formula & space group & method & result \\
\hline
CsI$_5$In$_4$ & C2/m & r2SCAN+rVV10 & mean Bader charge (Cs) 0.80 e; mean Bader charge (In) 0.63 e; mean Bader charge (I) -0.66 e \\
C8H24InPSi2 & P-1 & r2SCAN+rVV10 & mean Bader charge (In) 1.15 e; mean Bader charge (Si) 2.79 e; mean Bader charge (C) -0.70 e; mean Bader charge (P) -1.60 e; mean Bader charge (H) 0.02 e \\
BaBrSb & P2$_1$/m & r2SCAN+rVV10 & mean Bader charge (Ba) 1.40 e; mean Bader charge (Sb) -0.59 e; mean Bader charge (Br) -0.81 e \\
B$_4$Co$_4$Mg & Cmme & r²SCAN & mean Bader charge (Mg) 1.67 e; mean Bader charge (Co) -0.02 e; mean Bader charge (B) -0.40 e \\